DFT results

Formula	Symmetry	Functional	Unit cell volume (8 atoms) [Å³]
AgCaSe₄SrY	No. 10	r2SCAN	210.6